Calculated properties

Formula	Space group	Case	Method	Remark	Result
Ca2NiSbO6	#11	-	r2SCAN+U	-	energy above the convex hull 58 meV/atom; DOS at EF 0.05 per eV per atom; band-structure Sommerfeld coefficient γ_band 1.1 mJ/(mol K²); ρ 5.15 g/cm³; formation energy with SOC -2.210 eV per atom
Sn6As5	C2/m	-	r2SCAN+rVV10	-	energy above the convex hull 93 meV/atom; cohesive energy 3.28 eV per atom; DOS at EF 0.37 per eV per atom; band-structure Sommerfeld coefficient γ_band 9.6 mJ/(mol K²); ρ 6.37 g/cm³; formation energy with SOC 0.008 eV per atom
CoCuSn	#107	under 8 GPa pressure	PBEsol+DMFT	-	electronic specific heat coefficient 18.372 mJ/(mol K²)
CaHfBi	#129	-	r2SCAN+rVV10	-	energy above the convex hull 73 meV/atom; cohesive energy 4.41 eV per atom; DOS at EF 0.29 per eV per atom; band-structure Sommerfeld coefficient γ_band 2.01 mJ/(mol K²); ρ 8.78 g/cm³; formation energy with SOC -0.568 eV per atom
Ga2Al2As3Bi	#35	-	DFT-PBEsol	-	frequency of the lowest Γ-point optical mode (negative values denote imaginary frequencies) 52.37 1/cm; coefficient of linear expansion at 300 K averaged over the three principal axes 4.608 10⁻⁶/K; Grüneisen parameter at 300 K 0.552; heat capacity at constant pressure (300 K) 184.40 J/(mol K); entropy at 298.15 K 271.52 J/(mol K)
MgAgCd2	#59	-	DFT-r2SCAN	-	energy above the convex hull 0.0 meV/atom; cohesive energy 1.80 eV per atom; DOS at EF 0.26 per eV per atom; band-structure Sommerfeld coefficient γ_band 2.44 mJ/(mol K²); ρ 7.63 g/cm³
amorphous Si21.5Al8.4B8.4O48N13.6	-	-	r2SCAN+rVV10	a learned potential made the glass	S_vib(300 K) 1.54 k_B per atom; phonon zero-point energy 109 meV/atom
Hf6Nb2MoIn3	Cmmm	-	PBEsol+DMFT	-	electronic specific heat coefficient 19.68 mJ/(mol K²)